Computed values

Formula & Symmetry & System & Theory & Energy of defect formation with the Fermi level at the gap centre [eV] \\
\hline
Cu3PSe4 & I-42m & As on Se's site, in the growth that favours it most & r2SCAN with HSE06 band edges & 0.89 \\
P2O5 & Fdd2 & interstitial H, in the growth that favours it most & r2SCAN with HSE06 band edges & 1.06 \\
GaSe & P-6m2 & As on Se's site, site 2i at 2/3 1/3 0.15, in the growth that favours it most & r2SCAN+rVV10 with HSE06 band edges & 0.42 \\
In$_2$CdGeAs$_4$ & I-42m & point defect $\mathrm{Li_{Cd}}$, defect formation energy minimized over growth conditions & r2SCAN+rVV10 with HSE06 band edges & 0.71 \\